r2SCAN meta-GGA predicts that La3Au4In7 (C2/m) has a mean Bader basin volume (La) of 23.5 Å³, a mean Bader basin volume (Au) of 27.6 Å³ and a mean Bader basin volume (In) of 22.8 Å³.
r2SCAN+rVV10 predicts that C14H9F3N4O (P-1) has a mean Bader basin volume (C) of 9.4 Å³, a mean Bader basin volume (H) of 6.0 Å³, a mean Bader basin volume (O) of 17.7 Å³, a mean Bader basin volume (N) of 13.0 Å³ and a mean Bader basin volume (F) of 14.7 Å³.
r2SCAN+rVV10 gives K3BeZr6Cl15 (C2/c) a mean Bader basin volume (K) of 22.5 Å³, a mean Bader basin volume (Be) of 13.3 Å³, a mean Bader basin volume (Zr) of 14.5 Å³ and a mean Bader basin volume (Cl) of 30.5 Å³.
r2SCAN+rVV10 predicts that Tl3Sr2PaSe6 (C2/m) has a mean Bader basin volume (Tl) of 32.0 Å³, a mean Bader basin volume (Sr) of 19.6 Å³, a mean Bader basin volume (Pa) of 20.2 Å³ and a mean Bader basin volume (Se) of 36.0 Å³.